compound & symmetry & system & theory & remark & result \\
\hline
Mg3CuGa2 & Ibam & - & r2SCAN & - & Im ε_inter at ħω = 0.5 eV 75; Im ε_inter at ħω = 0.75 eV 42; Im ε_inter at ħω = 1 eV 29; Im ε_inter at ħω = 1.25 eV 20; Im ε_inter at ħω = 1.5 eV 27; Im ε_inter at ħω = 2 eV 34 \\
Co3CdN & Pm-3m & - & r2SCAN & - & average QTAIM charge of Co 0.40 e; average QTAIM charge of Cd 0.17 e; average QTAIM charge of N -1.38 e \\
amorphous Ta28.57O71.43 & - & Pt atom occupying a Ta site & HSE06 & this method missed its lab check; a learned potential made the glass; often inside a band & standard deviation of the site distribution of vertical levels for the -1 to -2 transition, referenced to the valence band top 0.25 eV \\
Mn4SnC2As & P-6m2 & - & PBEsol & not the ground state & net magnetic moment μ 0.8 μB/atom \\
MnPt2Cu6 & C2/m & (100) surface, 15.8 Å film & PBEsol & not the ground state & surface energy γ 2.0 J/m^2 \\
B1 Li1 O4 Si1 & I-4 & at 300 K & r2SCAN & - & a-axis lattice thermal conductivity of a single 100 nm grain 18 W/m-K; b-axis κ_ph within one 100 nm crystallite 18 W/m-K; intragrain lattice thermal conductivity along c for a grain size of 100 nm 16 W/m-K \\
HfSiO4(100) covered by Ag(111) & - & - & r2SCAN+rVV10 with HSE06 band edges & - & Schottky barrier Φ_n 2.48 eV \\
film of Im-3m Cs(110) on F-43m AlP(110) & - & - & r2SCAN+rVV10 & - & shortest interatomic distance across the interface 3.41 Å; interface dipole Δ -2.30 eV \\
Ag3AsS4 & Pmn21 & - & r2SCAN & signs depend on the cell's orientation & electro-optic coefficient r33 6.48 pm/V; electro-optic coefficient r23 -3.25 pm/V; electro-optic coefficient r42 -3.09 pm/V; electro-optic coefficient r13 -3.01 pm/V; electro-optic coefficient r51 -1.83 pm/V \\
Cs1 H2 K1 O2 & I4/mcm & - & r2SCAN+rVV10 & - & density 3.51 g/cm3; energy relative to competing phases 35 meV atom⁻¹; cohesive energy per atom 3.45 eV per atom \\
Br8 Cs1 Cu1 Fe2 & C2/m & - & r2SCAN+U+rVV10 shifted to the HSE06 gap & - & refractive index at 28° from [001] at a wavelength of 589 nm 2.22; real part of the refractive index for E ∥ b at 589 nm 3.02; n (λ = 589 nm, E at 39° to a) 3.10 \\
Au2Cu2SnBi & Cmmm & - & PBEsol & - & formation enthalpy -0.1 eV per atom \\
PtGaO2 & R-3m & (10-11) surface, ending in O over Ga & r2SCAN & - & work function Φ 7.8 eV \\
Ag2 F1 O3 P1 & C2/c & F-on-O antisite defect, site 8f at 0.15 0.15 0.11, in the growth that favours it most & r2SCAN with HSE06 band edges & further charges may be stable & formation energy (E_F = E_g/2) 0.89 eV \\
Ir4 La5 Sn10 & P4/mbm & - & r2SCAN & - & total DOS at the Fermi energy calculated with SOC 0.47 per eV per atom \\
As4 Cd2 Ge1 Sn1 & I-4 & positive charge carriers (holes) & r2SCAN + spin-orbit coupling & The undoped crystal's own electrons and holes change the coefficient by 10 μV/K or more up to 10¹⁸ per cm³ at 300 K, up to 10¹⁹ at 600 K and up to 10²⁰ at 900 K, and the second set's often at heavier doping and lower temperature too. Those values, of which some even have their sign reversed, hang on the gap, and on giving electrons and holes the same relaxation time. r2SCAN usually makes a gap too narrow. HSE06 gives these bands a gap of 0.39 eV & (PF/τ)_max (300 K, abs(S) ≥ 100 μV/K) 6.2 ×10¹⁰ W/(m K² s); (PF/τ)_max (600 K, abs(S) ≥ 100 μV/K) 26 ×10¹⁰ W/(m K² s) \\
Mo1 O4 Zr1 & C2/m & - & HSE06 & - & maximum absolute site-projected moment within Mo spheres 1.13 Bohr magnetons \\
Ag1 Hf4 Si4 & C2/m & - & r2SCAN & - & Re(ε) at 633 nm 3.5; ε″(633 nm) 19 \\
Co1 Ir3 Sb4 Te4 & R3 & -1.2% biaxial strain in the (0001) plane & PET-OMat-S (machine-learned potential) & - & softest optical mode frequency at q = 0 (negative if unstable) 86.10 1/cm \\
Al1 Sc2 Y1 & Immm & - & r2SCAN & - & free-carrier plasma energy without interband screening 2.89 eV; smallest principal value of unscreened ħω_p 2.49 eV; position of the lowest plasmon resonance 12.93 eV; plasmonic quality factor −ε_1/ε_2 at 633 nm 0.03; solar absorptivity of the opaque material 45 %; VLT (10 nm film) 26 % \\
CaLa2Mg3 & P4/mmm & dilute Cu solute & r2SCAN & it replaces Mg & enthalpy of solution at saturation 0.33 eV; solute-induced volume change -18.6 Å³ per solute atom \\
K3 Se6 U2 & R-3c & - & HSE06 & - & calculated smallest direct band-gap energy E_g,dir 1.43 eV \\
low-temperature monoclinic BaBiO3 & P2_1/c & - & r2SCAN & - & ⟨V_Bader⟩(Ba) 23.9 Å3; ⟨V_Bader⟩(Bi) 14.5 Å3; ⟨V_Bader⟩(O) 14.8 Å3 \\
CuAuO2 & I4122 & - & r2SCAN & - & net magnetic moment μ 0.0 μB/atom \\
Co1 Li2 Rh1 Si2 Ti2 & P-4m2 & - & r2SCAN & - & ΔE_hull 7 meV atom⁻¹; cohesive energy per atom 4.71 eV per atom; density 5.51 g/cm3 \\
Cs2 Pd1 Se1 Te1 & Imm2 & neutral Pd-on-Te antisite defect, 35-atom cell & r2SCAN & - & average outward displacement of the defect's nearest neighbors 0.003 Å; largest displacement magnitude among host-lattice atoms 0.128 Å \\
CoC4N2H8O4 & C2/m & isolated sheet, 1 layer & rVV10 & - & cleaving energy 0.5 J/m^2 \\
film of P-3m1 ZrS2(0001) on Pm-3m Rb3AuO(110) & - & - & r2SCAN+rVV10 & - & ideal work of separation 0.568 J/m^2; shortest interatomic distance across the interface 3.14 Å \\
Al1 Cu1 Ga1 Ti6 & P-6 & - & HSE06 & - & calculated bandgap 0.0 eV \\
Ge3 Hf1 Pd3 Sc2 & Amm2 & - & r2SCAN & - & total DOS at the Fermi energy calculated with SOC 0.58 per eV per atom \\
Fe2 Ni4 Pt1 & Cm & (010) facet, 3.9 Å film & r2SCAN+rVV10 & - & near-Fermi-level density of states (DOS, window half-width ≈ 0.2 eV) 0.647 states/eV per atom; spin polarisation near the Fermi level -55.01 %; maximum local spin moment 3.291 Bohr magnetons \\
Mg2 Pd8 Ta1 & C2/m & - & r2SCAN & - & DOS(E_F) 0.51 per eV per atom \\